Calculated properties

We ran r²SCAN on Zn substituting for Ga complexed with B substituting for Ga in wurtzite GaN and found that its acceptor ionization energy (0/-) is 0.22 eV.